First-principles data

InAlAsBi in R3m / SevenNet-l3i5 (machine-learned potential) / cell volume V (hexagonal axes, Z = 3): 383.0 Å³ / volume per atom: 31.91 Å³
Ca2YFe3O8 in P4/mmm / PET-OMat-S (machine-learned potential) / cell volume V (14 atoms): 176.8 Å³ / volume per atom: 12.63 Å³